Computed values

Within hybrid DFT (HSE06), Pb₃Te₂I₂ (space group C2/m) is found to have a calculated direct gap Eg^dir of 1.69 eV, a calculated electronic band gap Eg with SOC included of 0.77 eV and a calculated spin-orbit-corrected direct band-gap energy of 0.83 eV.
ScTaO₄ (010) covered by SrF₂ (111) was studied in r²SCAN+rVV10, where its ideal work of separation equals 0.848 J/m2, its minimum distance across the interface d_min equals 2.03 Å and its interfacial dipole equals -0.878 eV.
A Eu-on-Y substitution in K-phase YSiO₂N (space group C2/c) (under growth conditions most conducive to the defect, on the 4a site at (0, 0, 0)) was studied in r²SCAN with HSE06 band edges (remark: By its imaginary polar vibration the perfect crystal would distort at 0 K, and these numbers are for the undistorted form), where its formation energy with the Fermi level at midgap equals 0.43 eV.
Within DFT (r2SCAN), Rb₂AmTe₃O₁₂ (space group R3̄m) is found to have a mn* parallel to the (001) plane of 7.1 mₑ and an electron effective mass along the c axis of 4.3 mₑ.
InGaAsSb (space group Cc) was studied in DFT-LDA (remark: without LO-TO splitting), where its highest phonon wavenumber at q = 0 (without LO–TO splitting) equals 254 1/cm.
Within DFT (PBEsol), Y₄Ag₃Zn (space group P4/mmm) (+2% biaxial strain in (001), no Poisson relaxation) is found to have a density of states within about 0.2 eV of the Fermi energy of 0.736 states/eV per atom, an elastic strain energy of 8.187 meV atom⁻¹ and a mean biaxial stress (tension positive) of 2.931 GPa.
Within DFT (r2SCAN), LaYCu2Se4 (space group P-3m1) (remark: doubtful: two programs disagree under PBEsol) is found to have a Δn (ne − no) of 0.175.
CaSn₂O₅ (space group P1̄) (temp. 600 K) was studied in DFT (r2SCAN), where its a-axis lattice thermal conductivity of a single 100 nm grain equals 2.1 W/mK, its phonon thermal conductivity in the b direction inside one 100 nm grain equals 1.7 W/mK and its intragrain lattice thermal conductivity along c for a grain size of 100 nm equals 1.6 W/mK.